r²SCAN+rVV10 gives TlIn3P4 (P-43m) a unit-cell volume (8 atoms) of 206.9 Å³.
DFT (LDA) predicts that cubic CdLa$_{2}$S$_{4}$ (Fd-3m) has a volume of the unit cell of 1547 Å³ and a number of atoms in the cell of 56.